{"formula": "a-Dy0.8Ta0.2O1.7 gate dielectric on GaN", "xc": "dielectric-dependent PBE0", "remark": "a learned potential made the glass; 4f levels left out", "calculated insulator gap [eV]": 5.756}
{"formula": "a-Mg0.9Al0.1O0.64N0.27 gate dielectric on 4H-SiC", "xc": "dielectric-dependent PBE0", "remark": "a learned potential made the glass", "calculated insulator gap [eV]": 3.573}